1. Nb₂Ru₅Si in Pbam, no. 55: r2SCAN meta-GGA average imaginary part of the interband relative permittivity (800–2500 nm) 38
2. Bi3Al5O12 in Ia-3d, Bi on Al's site, site 16a at 0 0 0: r2SCAN with HSE06 band edges (remark: further charges may be stable) luminescence band width at 300 K for capture of an electron by the defect with charge +2 0.81 eV
3. Ga₂GeTe in I-42d, no. 122, conduction electrons: r2SCAN + SOC (remark: The undoped crystal's own electrons and holes change the coefficient by 10 μV/K or more up to 10¹⁸ per cm³ at 900 K, and the second set's often at heavier doping and lower temperature too. Those values hang on the gap, and on giving electrons and holes the same relaxation time. r2SCAN usually makes a gap too narrow. HSE06 gives these bands a gap of 1.00 eV) maximum PF/τ at 300 K 15 ×10¹⁰ W/(m K² s), maximum PF/τ at 600 K 53 ×10¹⁰ W/(m K² s), maximum PF/τ at 900 K 100 ×10¹⁰ W/(m K² s)
4. NiSe (nickel monoselenide) in R-3m, no. 166: HSE06 hybrid DFT calculated band gap E_g 0.00 eV
5. BaLaIn₄ in P6/mmm, no. 191: r2SCAN meta-GGA DOS within ~0.4 eV of E_F 0.701 states/eV per atom, highest Γ-point phonon frequency of the simulation cell 149.8 cm^-1
6. NaBN2H6 in P21/c, electrons: HSE06 + SOC absolute Seebeck coefficient S(T = 300 K) at doping level N = 1e+18 cm⁻³ -594 μV K⁻¹, absolute Seebeck coefficient S(T = 300 K) at doping level N = 1e+19 cm⁻³ -397 μV K⁻¹, absolute Seebeck coefficient S(T = 300 K) at doping level N = 1e+20 cm⁻³ -208 μV K⁻¹, absolute Seebeck coefficient S(T = 300 K) at doping level N = 1e+21 cm⁻³ -65 μV K⁻¹
7. RaAg₂GeSe₄ in I222, no. 23: r2SCAN+rVV10 energy separation ΔE to the next valence band 1.50 eV
8. MnAgAu₄Al₂ in R-3m, no. 166: r2SCAN meta-GGA electronic density of states at the Fermi level N(E_F) 0.30 per eV per atom
9. MgSnP₂ in I-42d, no. 122, Sb_Sn: r2SCAN with HSE06 band edges (0/+) thermodynamic transition level above the valence band edge 1.51 eV, (0/+) thermodynamic transition level below the conduction band edge 0.59 eV, (-/0) thermodynamic transition level above the valence band edge 1.93 eV, (-/0) thermodynamic transition level below the conduction band edge 0.16 eV
10. YBiO₄ in I4₁/amd, no. 141, -0.8% isotropic strain within the (001) plane: r2SCAN meta-GGA electron effective mass m* 0.30 m₀
11. InGa₃AsSb₃ in R3m, no. 160: PET-OMat-S (machine-learned potential) incompressibility 43 GPa
12. MgGeF6 in R-3: r2SCAN meta-GGA enthalpy of formation -3.14 eV/atom
13. WC-type ruthenium monoboride, -0.8% [11-20] uniaxial strain: TPSS DOS within ~0.2 eV of E_F 0.273 states/eV per atom, Fermi-surface average of v_F 6.672 10⁵ m/s
14. Ca2YPd3 in Cmmm: r2SCAN meta-GGA volume-normalized absorption cross section of a small nanosphere in water (400–700 nm) 37 μm²/μm³, volume-normalized absorption cross section of a small nanosphere in water (700–1350 nm) 4.4 μm²/μm³
15. Ti3Ag2 in I4/mmm: r2SCAN meta-GGA shear modulus μ 35.6 GPa, elastic modulus (E) 96.9 GPa, Poisson coefficient 0.36, ρ 6.96 g cm⁻³, modulus of hydrostatic compression 118 GPa, universal anisotropy index A^U 2.8
16. ordered InSb₀.₅As₀.₅ in P-4m2, no. 115, temperature: 600 K: r2SCAN+rVV10 frequency at 50% cumulative lattice thermal conductivity 30 cm^-1, frequency at 90% cumulative lattice thermal conductivity 78 cm^-1